{"formula": "LiTl2CuSiTe4", "sg": "No. 46", "xc": "r²SCAN+rVV10", "heat of formation [eV atom⁻¹]": -0.35}
{"formula": "Mg2Hg2S2SeTe", "sg": "No. 8", "xc": "PBEsol+D3(BJ)", "excess enthalpy over a mechanical mixture of Cm Hg4S2SeTe and Cm Mg4S2SeTe [meV/atom]": 7.655}
{"formula": "Sc-Pd-Zn compound ScPdZn2", "sg": "No. 63", "xc": "r2SCAN meta-GGA", "interband part of Im ε(ω) at a photon energy of 0.5 eV": 75, "interband part of Im ε(ω) at a photon energy of 0.75 eV": 50, "interband part of Im ε(ω) at a photon energy of 1 eV": 40, "interband part of Im ε(ω) at a photon energy of 1.25 eV": 28, "interband part of Im ε(ω) at a photon energy of 1.5 eV": 20, "interband part of Im ε(ω) at a photon energy of 2 eV": 17}
{"formula": "orthorhombic NaClO4", "sg": "Cmcm", "xc": "r2SCAN meta-GGA", "vibrational contribution to the free energy at 50 K [meV/atom]": 84, "vibrational contribution to the free energy at 100 K [meV/atom]": 81, "vibrational contribution to the free energy at 200 K [meV/atom]": 68, "vibrational contribution to the free energy at 298 K [meV/atom]": 48, "vibrational contribution to the free energy at 600 K [meV/atom]": -47, "vibrational contribution to the free energy at 1000 K [meV/atom]": -223}
{"formula": "RaMg2(AsO4)2", "sg": "R-3", "xc": "r2SCAN meta-GGA", "energy above the ground-state hull [meV/atom]": 0.0, "E_coh per atom [eV atom⁻¹]": 4.91, "crystal density [g cm⁻³]": 5.22, "ΔEf with SOC [eV atom⁻¹]": -2.341}
{"formula": "Mg5SSe4", "sg": "No. 139", "case": "+0.75% biaxial strain in the (001) plane", "xc": "DFT (PBEsol)", "remark": "without LO-TO splitting", "maximum zone-center phonon frequency (no LO-TO splitting) [cm-1]": 322}
{"formula": "cerium tantalum iridium silicide (Ce2TaIr4Si3)", "sg": "No. 115", "xc": "r2SCAN meta-GGA", "magnetic moment [Bohr magnetons per atom]": 0.00}
{"formula": "BaZnOTe", "sg": "No. 186", "xc": "r²SCAN+rVV10", "energy above the ground-state hull [meV/atom]": 48, "E_coh per atom [eV atom⁻¹]": 4.16, "crystal density [g cm⁻³]": 5.67, "ΔEf with SOC [eV atom⁻¹]": -1.837}
{"formula": "lanthanum molybdenum oxide (La2Mo3O12)", "sg": "No. 113", "xc": "r2SCAN meta-GGA", "energy above the ground-state hull [meV/atom]": 16, "E_coh per atom [eV atom⁻¹]": 6.18, "crystal density [g cm⁻³]": 3.90, "experiment": "La2Mo3O12 (C2/c): density 4.77 g/cm³ (given as specific gravity)"}
{"formula": "RhCu2Al4", "sg": "Cmmm", "case": "-2% biaxial strain in the (001) plane", "xc": "r2SCAN meta-GGA", "longest Cu bond length in the first coordination shell [Å]": 2.985, "strain perpendicular to the (001) plane [%]": 1.641}
{"formula": "titanium gallium arsenide (Ti6Ga2As)", "sg": "No. 189", "xc": "r2SCAN meta-GGA", "real permittivity ε′ at 633 nm": -0.77, "imaginary part of the relative permittivity at 633 nm": 17}
{"formula": "nickel copper germanide (Ni5CuGe2)", "sg": "No. 166", "xc": "DFT (PBEsol)", "heat of formation [eV atom⁻¹]": -0.25}
{"formula": "LiIBr2", "sg": "No. 194", "case": "-2% uniaxial strain along [1-100]", "xc": "MACE-MPA-0 (machine-learned potential)", "elastic strain energy [meV/atom]": 0.733, "stress along the uniaxial loading direction (positive for tension) [GPa]": -0.383}
{"formula": "Li2Si3O7", "sg": "Pbcm", "xc": "r2SCAN meta-GGA", "position of the strongest Raman peak [cm-1]": 391, "percent area of the most intense Raman band": 19, "Raman efficiency (strongest line) [×10⁻⁹ per cm per sr]": 13, "summed Raman efficiency ΣS_i (all peaks) [×10⁻⁹ per cm per sr]": 66, "orientationally averaged clamped-ion permittivity": 2.36}
{"formula": "P4SeS", "sg": "No. 2", "xc": "rVV10", "volume [Å3/atom]": 23.4}
{"formula": "La2Ni4Sb3As", "sg": "No. 115", "xc": "r2SCAN meta-GGA", "5d-projected local density of states at the Fermi level per eV per lanthanum atom": 0.32, "4f-projected local density of states at the Fermi level per eV per lanthanum atom": 0.076, "3d-projected local density of states at the Fermi level per eV per nickel atom": 0.45, "5s-projected local density of states at the Fermi level per eV per antimony atom": 0.020, "5p-projected local density of states at the Fermi level per eV per antimony atom": 0.24, "4s-projected local density of states at the Fermi level per eV per arsenic atom": 0.030}